Computed values

With PBE0, we obtain for S replacing O neighboring Mg replacing Si in low quartz (silica) an E(0/+2) - E<sub>VBM</sub> of 3.00 eV, an acceptor ionization energy (-1/0) of 4.43 eV and an E(-2/-1) - E<sub>VBM</sub> of 4.82 eV. Calculations on Ra<sub>2</sub>AmS<sub>6</sub> (P4<sub>2</sub>/nmc) with r²SCAN+rVV10 yield a V<sub>zz</sub>(Ra) of 14.2 ×10²¹ V/m² and an EFG asymmetry (Ra) of 0.06. With DFT-r2SCAN, we obtain for Ca<sub>2</sub>Sn<sub>3</sub>O<sub>8</sub> (P6<sub>3</sub>mc) (temp. 600 K) a 50% quantile of the κ<sub>L</sub>-weighted phonon frequency distribution of 62 cm-1 and a 90% quantile of the κ<sub>L</sub>-weighted phonon frequency distribution of 189 cm-1. With r²SCAN+rVV10, we obtain for Ba<sub>2</sub>Bi<sub>3</sub> (P4/mbm) a reflectance dip wavelength of 480 nm and a dip reflectance of 41 %.